First-principles data

calcium nickel silicide (Ca<sub>3</sub>Ni<sub>4</sub>Si<sub>4</sub>) [I-43m] by DFT-r2SCAN => plasma frequency 3.2 eV, rms Fermi velocity √⟨v_F²⟩ 0.32 ×10⁶ m/s, electronic density of states N(E<sub>F</sub>) for both spin directions 0.64 per eV per atom, λ<sub>ep</sub> 0.37, transport EPC parameter 0.37, phonon energy at which the cumulative transport electron-phonon coupling reaches half its total 22 meV
Sm-Au-Al compound SmAuAl [Pnma] by DFT-r2SCAN => plasma frequency 3.4 eV, rms Fermi velocity √⟨v_F²⟩ 0.40 ×10⁶ m/s, logarithmic average phonon frequency ω<sub>log</sub> 11 meV, coupling-weighted RMS phonon energy 16 meV, λ⟨ω²⟩ 130 meV², λ-weighted median phonon energy 10 meV
Au4Al3 [I4/mmm] by DFT-r2SCAN => plasma frequency 4.8 eV, rms Fermi velocity √⟨v_F²⟩ 1.05 ×10⁶ m/s, electronic density of states N(E<sub>F</sub>) for both spin directions 0.13 per eV per atom, λ<sub>ep</sub> 0.32, transport EPC parameter 0.36, phonon energy at which the cumulative transport electron-phonon coupling reaches half its total 5.1 meV
titanium silicide (Ti<sub>3</sub>Si<sub>2</sub>) [P4/mbm] by DFT-r2SCAN => plasma frequency 3.5 eV, rms Fermi velocity √⟨v_F²⟩ 0.31 ×10⁶ m/s, electronic density of states N(E<sub>F</sub>) for both spin directions 0.72 per eV per atom, λ<sub>ep</sub> 0.32, transport EPC parameter 0.36, phonon energy at which the cumulative transport electron-phonon coupling reaches half its total 26 meV
Sr-Al-Sn compound Sr<sub>3</sub>Al<sub>2</sub>Sn<sub>2</sub> [Immm] by PBEsol + spin-orbit coupling => plasma frequency 2.3 eV, rms Fermi velocity √⟨v_F²⟩ 0.47 ×10⁶ m/s, electronic density of states N(E<sub>F</sub>) for both spin directions 0.29 per eV per atom, λ<sub>ep</sub> 0.28, transport EPC parameter 0.29, phonon energy at which the cumulative transport electron-phonon coupling reaches half its total 12 meV
mercury antimonide (HgSb<sub>2</sub>) [P-3m1] by DFT-r2SCAN => plasma frequency 5.1 eV, rms Fermi velocity √⟨v_F²⟩ 1.00 ×10⁶ m/s, logarithmic average phonon frequency ω<sub>log</sub> 6.2 meV, coupling-weighted RMS phonon energy 8.5 meV, λ⟨ω²⟩ 57 meV², λ-weighted median phonon energy 5.6 meV
vanadium gold gallium carbide (V<sub>4</sub>AuGaC<sub>2</sub>) [P-6m2] by PBEsol + spin-orbit coupling => plasma frequency 3.3 eV, rms Fermi velocity √⟨v_F²⟩ 0.34 ×10⁶ m/s, electronic density of states N(E<sub>F</sub>) for both spin directions 0.44 per eV per atom, λ<sub>ep</sub> 0.21, transport EPC parameter 0.22, phonon energy at which the cumulative transport electron-phonon coupling reaches half its total 32 meV
scandium thallium boride (Sc<sub>3</sub>TlB) [Pm-3m] by PBEsol + spin-orbit coupling => plasma frequency 2.5 eV, rms Fermi velocity √⟨v_F²⟩ 0.20 ×10⁶ m/s, logarithmic average phonon frequency ω<sub>log</sub> 19 meV, coupling-weighted RMS phonon energy 29 meV, λ⟨ω²⟩ 660 meV², λ-weighted median phonon energy 19 meV